Simulation summary

calcium pyrotantalate (#12), oxygen vacancy defect (VO), 4i site at (0.43, 0, 0.71), under the growth conditions most favorable for the defect; r²SCAN with HSE06 band edges; formation energy with Fermi level at valence band top (charge +2) -4.99 eV; formation energy with Fermi level at valence band top (charge +1) -2.00 eV; formation energy with Fermi level at valence band top (charge 0) 1.78 eV; formation energy with Fermi level at valence band top (charge -1) 7.22 eV; formation energy with Fermi level at valence band top (charge -2) 13.29 eV
Y3Ni2Ir7 (R-3m); r2SCAN; shear modulus 79.2 GPa; Young's modulus 212 GPa; Poisson ratio 0.34; density 14.3 g/cm³; hydrostatic bulk modulus 219 GPa; universal anisotropy index 0.56
CaPtGaSn (#38); r2SCAN (remark: metallic, and in good metals electrons carry most of the heat); bulk over shear modulus 1.89; longitudinal sound speed 3.91 km/s; transverse sound speed 2.18 km/s; mean sound speed 2.43 km/s; Debye temperature 263 K; minimum lattice thermal conductivity 0.61 W/(m K)
CrMn₂Cl₆ (#12); OFR2; largest spin moment on one atom 4.482 μB